We ran r2SCAN+rVV10 on MgCd2Sb2 (space group I41/acd) (temperature: 300) and found that its largest eigenvalue of κ$_{lat}$ (r2SCAN, phonon BTE, T = 300 K) is 0.59 W m-1 K-1, its average lattice thermal conductivity κ$_L$ at 300 K without isotope scattering (Boltzmann transport equation, r2SCAN) is 0.56 W m-1 K-1, its proportion of heat-carrying phonon scattering due to four-phonon interactions in an r2SCAN BTE calculation at 300 K is 19.8 %, its phonon MFP at 50% of cumulative κ$_L$ at 300 K from the Boltzmann transport equation with r2SCAN is 33.7 nm, its κ$_{lat}$ along the a axis at 300 K from the phonon Boltzmann equation in r2SCAN is 0.59 W m-1 K-1 and its lattice contribution to the thermal conductivity along b at 300 K (Boltzmann transport, r2SCAN meta-GGA) is 0.59 W m-1 K-1. When Sc$_2$NiAl$_8$ (space group P4/mmm) is calculated with r2SCAN, the ⟨ε$_2$^inter⟩ (800–2500 nm) is 23. When NaSeO2Cl (space group P21/m) is calculated with r2SCAN+SOC, the spin splitting of the valence band is 0.00 meV, the α (VB spin splitting) is 0.00 eV Å, the conduction-band spin splitting Δ$_c$ is 0.00 meV and the conduction-band spin-splitting coefficient α is 0.00 eV Å. We ran r2SCAN on CaAgCu2F8 (space group I-4) and found that its N$_V$ (300 K) is 4e+21 per cm³, its energy separation to the next valence band of the same spin is 0.00 eV and its depth of the opposite-spin valence-band top below the VBM is 0.10 eV.